First-principles data

Compound & Symmetry & Functional & Result \\
\hline
orthorhombic perovskite TbRhO3 & - & DFT (r2SCAN) & rms displacement along one axis at 298 K (Tb) 0.066 Å; rms displacement along one axis at 298 K (Rh) 0.054 Å; rms displacement along one axis at 298 K (O) 0.077 Å \\
vacancy-ordered double perovskite Rb2TeCl6 & Fm-3m & r2SCAN+rVV10 & rms displacement along one axis at 298 K (Rb) 0.202 Å; rms displacement along one axis at 298 K (Te) 0.143 Å; rms displacement along one axis at 298 K (Cl) 0.206 Å \\
monoclinic Ni3 Pd1 Si4 & P2_1/m, #11 & DFT (r2SCAN) & rms displacement along one axis at 298 K (Ni) 0.071 Å; rms displacement along one axis at 298 K (Pd) 0.068 Å; rms displacement along one axis at 298 K (Si) 0.073 Å \\
monoclinic F1 Gd1 Mo1 O4 & P2_1/c, #14 & DFT (r2SCAN) & rms displacement along one axis at 298 K (Gd) 0.078 Å; rms displacement along one axis at 298 K (Mo) 0.080 Å; rms displacement along one axis at 298 K (O) 0.108 Å; rms displacement along one axis at 298 K (F) 0.116 Å \\